First-principles data

formula	symmetry	case	theory	remark	result
Heusler Co2MnSi	-	Re_Co defect, site fraction 1/16	r²SCAN	doubtful	ΔE_sub 1.08 eV
Sr2CrSbO6	P21/c	-	r2SCAN+U	-	ρ 6.03 g cm⁻³
Ni4Ca3B4N3	No. 139	-	r²SCAN	-	g(E_F) 0.33 per eV per atom
V5TaC3	No. 146	-	r²SCAN	-	cell volume per atom 11.3 Å3/atom
NaSbSe3	No. 12	-	r²SCAN	-	enthalpy of formation -0.49 eV atom⁻¹
In2Te3	Imm2	-	r2SCAN+rVV10	-	magnetization M 0.00 Bohr magnetons per atom
Y5SiTe5	No. 12	-	Eliashberg theory (on r2SCAN's linear response, with PBEsol's spin-orbit correction)	-	γ (r2SCAN, with SOC correction if any) 7.28 mJ/(mol K²); anisotropic Eliashberg T_c (r2SCAN, with any spin-orbit correction) 0.0 K; λ_e-ph 0.18; T_c (iso. Eliashberg, r2SCAN, incl. any SOC correction) 0.0 K; electron–phonon coupling constant times mean square phonon energy (r2SCAN, including any spin–orbit correction) 56 meV²; ω_log (r2SCAN, with any SOC correction) 13.8 meV
C14H28N2O4	No. 2	-	r2SCAN+rVV10	-	B/G 2.58; v_l 4.25 km/s; speed of sound (transverse waves) 2.15 km/s; average speed of sound 2.41 km/s; Debye temperature 359 K; minimal lattice thermal conductivity (k_min) 1.2 W/(m K)
Pt5PbP	P4/mmm	+2.4% biaxial strain in the (110) plane, other dimensions held	HSE	-	calculated E_g 0.00 eV
MoZn3N4	No. 121	-	r²SCAN	without LO-TO splitting	ω_max(Γ) 847 cm^-1
CoMn3P4	No. 6	(101) facet	RPBE	-	RPBE-calculated nitrogen adsorption energy ΔE_N* 0.25 eV
Au4InSi	P-1	-	r²SCAN	-	EFG V_zz (In) 14.4 ×10²¹ V/m²; η of the EFG at In 0.71; In quadrupolar coupling constant C_Q (absolute value) 268 MHz; maximum indium nuclear quadrupole resonance (NQR) frequency 42.9 MHz; EFG V_zz (Si) 2.19 ×10²¹ V/m²; η of the EFG at Si 0.46